DFT results

crystal & symmetry & system & method & remark & result \\
\hline
Cu2BeGeS4 & I-4 & bands: hse06, direction: fastest, kelvin: 300, field: 100, length: 50 & ensemble Monte Carlo (on r²SCAN's valleys corrected by HSE06) & - & Monte Carlo electron mobility along the field 190 cm2/V·s \\
Cs2SiP2 & Ibam & - & ensemble Monte Carlo (on r²SCAN's valleys corrected by HSE06) & with couplings borrowed from higher states & Monte Carlo electron mobility along the field 46 cm2/V·s; average energy per electron in an electric field of 100 kV/cm 0.058 eV; average electron transit velocity for the first 50 nm traveled in a 100 kV/cm field 0.37 10⁷ cm/s; electron drift velocity at 100 kV/cm 0.38 10⁷ cm/s \\